formula; symmetry; method; result
NaCaMgZrCo₃Si₃; P4/nmm, no. 129; r²SCAN+rVV10; "cell volume 726.8 Å³; number of formula units Z 4; volume per atom 18.17 Å³"
TiSi₂O₆; C222, no. 21; GGA-PBEsol; conventional cell volume (18 atoms) 283.8 Å³
RuCo6Ag3; P3m1; GGA-PBEsol; "volume of the conventional unit cell 126.9 Å³; number of formula units Z 1"
Ba₂TaO₄; I4/mmm, no. 139; BLYP; "cell volume (Z = 2) 237.1 Å³; volume per atom 16.94 Å³"
SnSe; P21/m; rVV10; "volume of the conventional unit cell 113.9 Å³; number of atoms in the cell 4"
Al₃GaSb₂As₂; Cmm2, no. 35; LDA; "volume of the conventional unit cell 402.8 Å³; number of atoms in the cell 16"
sodium tetrahydroxocuprate(II); Pna2₁, no. 33; r²SCAN+U; conventional cell volume (44 atoms) 395.6 Å³
WVC₂; Amm2, no. 38; r²SCAN; "unit-cell volume 157.5 Å³; number of formula units Z 4"
MgZn₃S₄; P-43m, no. 215; WC; unit-cell volume (8 atoms) 160.2 Å³
NaSnS₂; I-42m, no. 121; r²SCAN; "unit cell volume 365.9 Å³; number of atoms in the cell 16"
ZnPb; Pmma, no. 51; r²SCAN; "unit cell volume 98.15 Å³; number of atoms in the cell 4"
Li4Ba2AsP3; Amm2; PET-OMAD-S (machine-learned potential); "unit-cell volume 397.3 Å³; number of formula units Z 2"
MoPt2; I4/mmm; optB86b-vdW; "unit-cell volume 93.20 Å³; number of atoms in the cell 6"
stannite Cu₂HgSiTe₄; I-42m, no. 121; LDA; "unit cell volume 427.4 Å³; number of formula units Z 2"
Hf3C2; P63/mmc; GGA-PBEsol; volume of the conventional unit cell (Z = 2) 148.5 Å³
ZrSi5CGe5; P3m1; PET-OMat-S (machine-learned potential); "cell volume V 245.4 Å³; number of formula units Z 1"